Eu2ZnAl7 in P4mm / DFT-r2SCAN / cell volume per atom 20.4 Å3/atom
wurtzite AlAs in P63mc, Eu on Al's site / r2SCAN with HSE06 band edges / ZPL energy for electron capture by the 0 charge state 1.43 eV / structural relaxation energy after a defect of charge 0 captures an electron 0.14 eV / average phonon energy ⟨ħω⟩ for electron trapping at a defect of charge 0 30 meV / classical barrier for nonradiative electron capture in the 0 charge state 2.88 eV / PL band maximum ħω_max for radiative capture of a CBM electron in charge state 0 1.29 eV / FWHM at 300 K of the luminescence from electron capture by a centre of charge 0 0.21 eV
ordered Mg2SnS0.5Te2.5 in P3m1 / DFT-HSE06 / calculated energy band gap 0.24 eV
TaRh2Ir8 in C2/m / DFT-r2SCAN / small-sphere absorption in water over the 400–700 nm range 8.3 μm²/μm³ / small-sphere absorption in water over the 700–1350 nm range 2.0 μm²/μm³
CuAg3Si2Se6 in P1, at 1.5 GPa / PET-MAD-S 1.6 (machine-learned potential) (remark: without LO-TO splitting) / ω_max(Γ) 465 cm^-1
NaAg3HfSe4 in P-43m / r2SCAN+rVV10 / VB1–VB2 splitting 0.00 eV
Ba8AsP3Br4 in R-3m / r2SCAN+rVV10 / density of states effective mass for electrons 1.1 mₑ / conduction band effective density of states Nc at 300 K 2.9e+19 cm^-3 / ΔE to next CB 0.00 eV / effective mass of a hole (m*h) 4.5 mₑ / density of states effective mass of holes 7.2 mₑ / effective density of states in the valence band at 300 K 4.8e+20 cm^-3
CsAuAl2Br8 in R-3 / r2SCAN+rVV10 / energy above the convex hull 54 meV/atom / cohesive energy 3.19 eV/atom / crystallographic density Dx 4.54 g cm⁻³ / energy of formation including the spin-orbit interaction -1.184 eV/atom
In2Po5 in C2/m / r2SCAN+rVV10 / D(EF) with spin-orbit interaction 0.004 per eV per atom
diamond cubic Si in Fd-3m, As–In complex (AsSi–InSi) / DFT-HSE06 / E_bind (energy cost of separating the pair) for As_Si[+1] + In_Si[-1] ⇌ (As_Si-In_Si)[0] 0.81 eV
AgCd2InS4 in Pmn21 / r2SCAN+rVV10 / cell volume per atom 24.7 Å3/atom
CuHg2InS4 in Pmn21, neutral missing S atom (VS), 2a position, fractional coordinates 0, 0.16, 0.65, sulfur-rich environment / DFT-r2SCAN / defect formation enthalpy ΔHf 1.64 eV
PdPbBr6 in R-3m / DFT-r2SCAN / crystallographic density Dx 4.709 g cm⁻³ / average nearest-neighbor distance 2.566 angstrom / a-axis length 11.42 angstrom / unit cell dimension c 7.423 angstrom / avg. 1NN shell distance (Br site) 2.496 angstrom
K2Sm2IrO7 in R-3c, at 600 K / DFT-r2SCAN / a-axis lattice thermal conductivity 1.4 W m⁻¹ K⁻¹ / κ_lat (b axis) 1.4 W m⁻¹ K⁻¹ / lattice thermal conductivity κl in the c direction 1.9 W m⁻¹ K⁻¹
NiMn2O6 in P-31m, temp. 300 K / r2SCAN+U / cubic anharmonic force as a percentage of the harmonic force at classical thermal displacements 14 / percent of heat-carrying phonon scattering due to four-phonon processes 3 / Wigner coherence term as a percentage of total κL 2
MnPdAu2 in I-4m2 / DFT-r2SCAN / number of electrons in occupied 3d states per Mn atom 5.4 / mean energy of the filled manganese 3d states measured from the Fermi level -3.35 eV / number of electrons in occupied 4d states per Pd atom 9.5 / mean energy of the filled palladium 4d states measured from the Fermi level -2.69 eV / number of electrons in occupied 5d states per Au atom 9.7 / mean energy of the filled gold 5d states measured from the Fermi level -4.73 eV